r2SCAN predicts that MgRh₂Al (space group P4/mmm, #123) (remark: metallic, and in good metals electrons carry most of the heat) has a κ_el at room temperature from the Wiedemann–Franz relation of 240 W m⁻¹ K⁻¹, a Pugh ratio (K/G) of 1.70, a longitudinal sound velocity of 6.15 km/s, a v_t of 3.53 km/s, an average sound velocity of 3.92 km/s, a T_Debye of 486 K and a lower limit of lattice thermal conductivity of 1.3 W m⁻¹ K⁻¹.